PBEsol run on Fe5CoAu2N2 (I4/mmm) finished: volume of the unit cell = 222.3 Å³, number of atoms in the cell = 20
r2SCAN run on Pd8Si3Ge (I4mm) finished: cell volume V = 355.7 Å³, number of formula units Z = 2